DFT results

With HSE06+SOC, we obtain for conduction-band electrons in Lu₂Si₂O₇ (P2₁/c) a maximum PF/τ at 300 K of 2.8 ×10¹⁰ W/(m K² s), a maximum PF/τ at 600 K of 7.8 ×10¹⁰ W/(m K² s) and a maximum PF/τ at 900 K of 14 ×10¹⁰ W/(m K² s).